{"compound": "HfGeS", "space_group": "P4/nmm", "method": "r2SCAN", "rms displacement along one axis at 0 K (Hf) [Å]": 0.029, "rms displacement along one axis at 0 K (Ge) [Å]": 0.036, "rms displacement along one axis at 0 K (S) [Å]": 0.045}
{"compound": "TiNbAs", "space_group": "P4/nmm", "system": "on the lattice of TiNbSb", "method": "r2SCAN", "mean distance to the nearest neighbour [Å]": 2.844, "mean distance from the As site to its 10 nearest neighbours [Å]": 2.916}
{"compound": "BaSnRuO5", "space_group": "Pmma", "method": "r2SCAN", "volume [Å³/atom]": 13.0}
{"compound": "InSbSe4", "space_group": "P2/m", "method": "HSE06+SOC", "undoped conductivity over relaxation time (300 K) [×10¹⁸ per Ω m s]": 0.27, "undoped conductivity over relaxation time (600 K) [×10¹⁸ per Ω m s]": 2.0, "undoped conductivity over relaxation time (900 K) [×10¹⁸ per Ω m s]": 4.9}
{"compound": "(410)-oriented Zr2Co5AlB2 surface", "space_group": "P4/mbm", "method": "r2SCAN", "surface energy [J/m2]": 2.74}
{"compound": "ordered In0.5Ga0.5BiS", "space_group": "Cm", "method": "rVV10", "remark": "doubtful: the gap is so narrow that the bands may be crossed or inverted", "calculated band gap [eV]": 0.12}
{"compound": "C17H12BrNO", "space_group": "P-1", "method": "HSE06", "calculated band gap [eV]": 3.52}
{"compound": "CsVHP3O10", "space_group": "C2/c", "method": "r2SCAN+U", "mean Bader basin volume (Cs) [Å³]": 37.1, "mean Bader basin volume (V) [Å³]": 7.9, "mean Bader basin volume (H) [Å³]": 1.1, "mean Bader basin volume (P) [Å³]": 2.9, "mean Bader basin volume (O) [Å³]": 16.7}